[r²SCAN with hybrid band edges] film of a-Nb₀.₈Hf₀.₂O₁.₇₅N₀.₄₄ on GaN (remark: a learned potential made the glass; this method failed a lab check: barrier for electrons): conduction band discontinuity (barrier for electrons) = 0.621 eV
[r²SCAN+rVV10 with HSE06 band edges] Pm3̄m YZn(100) contact on Fd3̄m Ge(100) (remark: this method failed a lab check: a barrier's change between two metals on one substrate): n-type Schottky barrier height = 0.71 eV, p-type Schottky barrier height = -0.04 eV
[r²SCAN with HSE06 band edges] ZrMo₂/6H-SiC(0001) Schottky contact (remark: this method failed its lab check): n-type Schottky barrier height = 0.79 eV, p-type Schottky barrier height = 2.12 eV
[r²SCAN with HSE06 band edges] Ti3Rh5 on SiGe(001) (remark: this method failed its lab check): n-type Schottky barrier height = 0.67 eV, p-type Schottky barrier height = 0.36 eV
[r²SCAN+rVV10 with HSE06 band edges] P6₃/mmc Ti₂AlN(0001) contact on Fm3̄m Xe(111) (remark: this method failed a lab check: a barrier's change between two metals on one substrate): n-type Schottky barrier height = 3.38 eV, p-type Schottky barrier height = 3.59 eV
[r²SCAN+rVV10 with HSE06 band edges] P6̄m2 WC(112̄0) contact on F4̄3m GaN(110), coincidence cell 2 (remark: this method failed a lab check: a barrier's change between two metals on one substrate): n-type Schottky barrier height = 0.861 eV, p-type Schottky barrier height = 2.14 eV
[r²SCAN+rVV10 with HSE06 band edges] P6₃/mmc Nb₄AlC₃(0001) contact on P3̄m1 Mg₃Sb₂(101̄1) (remark: this method failed a lab check: a barrier's change between two metals on one substrate): n-type Schottky barrier height = -0.21 eV, p-type Schottky barrier height = 0.73 eV
[r²SCAN+rVV10 with HSE06 band edges] Fm3̄m Fe₃Si(110) contact on P2₁/c LaTaO₄(100) (remark: this method failed a lab check: a barrier's change between two metals on one substrate): n-type Schottky barrier height = 0.60 eV, p-type Schottky barrier height = 4.39 eV
[r²SCAN+rVV10 with HSE06 band edges] Pm3̄m TiIr₃(100) contact on P1̄ CaGe₂O₅(010) (remark: this method failed a lab check: a barrier's change between two metals on one substrate): n-type Schottky barrier height = 0.87 eV, p-type Schottky barrier height = 3.80 eV
[r²SCAN with HSE06 band edges] ZrNi on α-Ga2O3(11-20) (remark: this method failed its lab check): n-type Schottky barrier height = 0.14 eV, p-type Schottky barrier height = 4.48 eV
[r²SCAN with HSE06 band edges] V2Ga5 on GaAs(110) (remark: this method failed its lab check): n-type Schottky barrier height = 0.66 eV, p-type Schottky barrier height = 0.57 eV
[r²SCAN+rVV10 with HSE06 band edges] P6₃/mmc Cr₂AlC(0001) contact on I4̄2d CuBSe₂(110) (remark: this method failed a lab check: a barrier's change between two metals on one substrate): n-type Schottky barrier height = 1.32 eV, p-type Schottky barrier height = 1.03 eV
[r²SCAN with HSE06 band edges] ZrNi/ZnO(101̄0) Schottky contact (remark: this method failed its lab check): n-type Schottky barrier height = -0.30 eV, p-type Schottky barrier height = 2.80 eV
[r²SCAN+rVV10 with HSE06 band edges] P3̄m1 PtSe₂(0001) contact on P2₁/c ZrO₂(110) (remark: this method failed a lab check: a barrier's change between two metals on one substrate): n-type Schottky barrier height = 3.33 eV, p-type Schottky barrier height = 1.88 eV
[r²SCAN+rVV10 with HSE06 band edges] Fm3̄m Rh(111) contact on P3̄m1 HfS₂(0001) (remark: this method failed a lab check: a barrier's change between two metals on one substrate): n-type Schottky barrier height = 0.33 eV, p-type Schottky barrier height = 1.51 eV
[r²SCAN with HSE06 band edges] Pd2As on Si(111) (remark: this method failed its lab check): n-type Schottky barrier height = 0.63 eV, p-type Schottky barrier height = 0.49 eV
[r²SCAN+rVV10 with HSE06 band edges] layered boron nitride-structured BN(0001)/Ni(111) interface: n-type Schottky barrier height = 3.13 eV
[r²SCAN+rVV10 with HSE06 band edges] P3̄m1 PtSe₂(0001) contact on P6₃mc ZnS(0001)A [4H polytype] (remark: this method failed a lab check: a barrier's change between two metals on one substrate): n-type Schottky barrier height = 1.41 eV, p-type Schottky barrier height = 2.03 eV
[r²SCAN with hybrid band edges] film of a-B₂Ca₂O₅ on WSe₂ monolayer (remark: a learned potential made the glass; this method failed its lab check): conduction band discontinuity (barrier for electrons) = 2.714 eV, valence band discontinuity (barrier for holes) = 2.768 eV
[r²SCAN with HSE06 band edges] Ca₂In/Cd₂SeTe(001) Schottky contact (remark: this method failed its lab check): n-type Schottky barrier height = -0.29 eV, p-type Schottky barrier height = 1.38 eV
[r²SCAN+rVV10 with HSE06 band edges] Cmcm ScSi(111) on F-43m LuNiSb(110) (remark: this method failed a lab check: a barrier's change between two metals on one substrate): n-type Schottky barrier height = 0.225 eV, p-type Schottky barrier height = 0.119 eV
[r²SCAN with HSE06 band edges] VNi₂Ga/InAlAs₂(110) Schottky contact (remark: this method failed its lab check): n-type Schottky barrier height = 0.39 eV, p-type Schottky barrier height = 0.97 eV
[r²SCAN with HSE06 band edges] Y₂In/Ge(111) Schottky contact (remark: this method failed its lab check): n-type Schottky barrier height = 0.41 eV, p-type Schottky barrier height = 0.25 eV
[r²SCAN+rVV10 with HSE06 band edges] ZnO(112̄0)/Ni(111) interface: n-type Schottky barrier height = 0.21 eV [experiment: Ni on ZnO: Schottky barrier for electrons 0.613 eV (MSM photodetector contact)]
[r²SCAN+rVV10 with HSE06 band edges] I4̄ Ni₃P(110) contact on I4̄2m Cu₂ZnSiTe₄(001) (remark: this method failed a lab check: a barrier's change between two metals on one substrate): n-type Schottky barrier height = 0.34 eV, p-type Schottky barrier height = 0.54 eV
[r²SCAN+rVV10 with HSE06 band edges] I4/mcm Co2B(101) on Pmc21 AlGaN2(010) [wurtzite (10-10)] (remark: this method failed a lab check: a barrier's change between two metals on one substrate): n-type Schottky barrier height = 1.71 eV, p-type Schottky barrier height = 2.67 eV
[r²SCAN with HSE06 band edges] ErSi/Si(100) Schottky contact, with Sb segregation (remark: this method failed its lab check; 4f levels left out): n-type Schottky barrier height = 0.40 eV, p-type Schottky barrier height = 0.72 eV
[r²SCAN+rVV10 with HSE06 band edges] P6₃/mmc Os(0001) contact on C2/c SrSiO₃(101̄) (remark: this method failed a lab check: a barrier's change between two metals on one substrate): n-type Schottky barrier height = 2.67 eV, p-type Schottky barrier height = 3.79 eV
[r²SCAN+rVV10 with HSE06 band edges] Fm-3m VN(100) on P21/c As2Se3(010) (remark: this method failed a lab check: a barrier's change between two metals on one substrate): n-type Schottky barrier height = 0.629 eV, p-type Schottky barrier height = 1.34 eV
[r²SCAN+rVV10 with HSE06 band edges] Cmcm ZrSi2(010) on Fm-3m HfO2(111) (remark: this method failed a lab check: a barrier's change between two metals on one substrate): n-type Schottky barrier height = 1.54 eV, p-type Schottky barrier height = 3.89 eV
[r²SCAN+rVV10 with HSE06 band edges] P6₃/mmc Ti₂AlN(0001) contact on P6₃/mmc MoS₂(0001) (remark: this method failed a lab check: a barrier's change between two metals on one substrate): n-type Schottky barrier height = 0.77 eV, p-type Schottky barrier height = 0.68 eV
[r²SCAN with HSE06 band edges] Zr₂Si/Si(100) Schottky contact, with Er segregation (remark: this method failed its lab check; 4f levels left out): n-type Schottky barrier height = 0.36 eV, p-type Schottky barrier height = 0.76 eV